BaAu3Si [P4/nmm] was studied in SevenNet-0 (machine-learned potential), where its unit cell volume (10 atoms) equals 240.1 Å³.
InGa2S2Se [Cm] was studied in r²SCAN+rVV10+SOC, where its unit-cell volume equals 594.2 Å³, its number of atoms in the cell equals 24 and its volume per atom equals 24.76 Å³.
Within r²SCAN+U, SrW2O6 [C2/m] is found to have a volume of the conventional unit cell of 259.0 Å³, a number of formula units Z of 2 and a volume per atom of 14.39 Å³.
Within r²SCAN+U, NiCoPt2O6 [Cmmm] is found to have a volume of the conventional unit cell of 211.6 Å³, a number of formula units Z of 2 and a volume per atom of 10.58 Å³.
La2Cu2O5 [Pbam] was studied in DFT (r2SCAN), where its unit-cell volume equals 222.4 Å³ and its number of atoms in the cell equals 18.
Within DFT (PBE), omeiite (OsAs2) is found to have a unit cell volume of 104.8 Å³, a number of atoms in the cell of 6 and a volume per atom of 17.46 Å³.
BaPt4Al4 [I4/m] was studied in PET-MAD-S 1.6 (machine-learned potential), where its cell volume equals 357.6 Å³ and its number of atoms in the cell equals 18.
ordered AgPdSb0.5As0.5 [P4mm] was studied in hybrid DFT (HSE06), where its unit-cell volume (6 atoms) equals 108.5 Å³.
Within DFT (r2SCAN), Ra3WO6 [Fm-3m] is found to have a cell volume V of 735.2 Å³, a number of atoms in the cell of 40 and a volume per atom of 18.38 Å³.
CoAl7 [Fm-3m] was studied in DFT (r2SCAN), where its cell volume (Z = 4) equals 468.6 Å³ and its volume per atom equals 14.64 Å³.
Within hybrid DFT (HSE06), AgGaTe2 [I-42d] is found to have a volume of the conventional unit cell (16 atoms) of 494.2 Å³.
BaPbAsI [Pmm2] was studied in rev-vdW-DF2, where its unit cell volume (Z = 1) equals 204.5 Å³.